Calculated properties

Calculations on hexagonal LaRh2In [P6_3/mmc] with r²SCAN yield an interband imaginary permittivity ε″ at 3 eV of 11 and an interband imaginary permittivity ε″ at 5 eV of 7.1. With r²SCAN, we obtain for orthorhombic ZrNbN2 [Pbcm] an interband imaginary permittivity ε″ at 3 eV of 11 and an interband imaginary permittivity ε″ at 5 eV of 7.9. With r²SCAN, we obtain for LaCu2InSi [P4/nmm] an interband imaginary permittivity ε″ at 0.5 eV of 34, an interband imaginary permittivity ε″ at 0.75 eV of 29, an interband imaginary permittivity ε″ at 1 eV of 22, an interband imaginary permittivity ε″ at 1.25 eV of 16, an interband imaginary permittivity ε″ at 1.5 eV of 12 and an interband imaginary permittivity ε″ at 2 eV of 16. With r²SCAN, we obtain for orthorhombic Ba2TlIn [Amm2] an interband imaginary permittivity ε″ at 3 eV of 10 and an interband imaginary permittivity ε″ at 5 eV of 3.2. With r2SCAN+U, we obtain for cubic LuNi7O12 [Im-3] an interband imaginary permittivity ε″ at 0.5 eV of 24, an interband imaginary permittivity ε″ at 0.75 eV of 15, an interband imaginary permittivity ε″ at 1 eV of 9.0, an interband imaginary permittivity ε″ at 1.25 eV of 10, an interband imaginary permittivity ε″ at 1.5 eV of 8.4 and an interband imaginary permittivity ε″ at 2 eV of 5.9. With r²SCAN, we obtain for cubic Sc2RuZn [Fm-3m] an interband imaginary permittivity ε″ at 3 eV of 11 and an interband imaginary permittivity ε″ at 5 eV of 7.6. Calculations on tetragonal La2MgAg3Ga4 [P-4m2] with r²SCAN yield an interband imaginary permittivity ε″ at 0.5 eV of 56, an interband imaginary permittivity ε″ at 0.75 eV of 41, an interband imaginary permittivity ε″ at 1 eV of 27, an interband imaginary permittivity ε″ at 1.25 eV of 23, an interband imaginary permittivity ε″ at 1.5 eV of 17 and an interband imaginary permittivity ε″ at 2 eV of 14. Calculations on orthorhombic Ca2NiIr2 [Immm] with r²SCAN yield an interband imaginary permittivity ε″ at 3 eV of 11 and an interband imaginary permittivity ε″ at 5 eV of 7.3.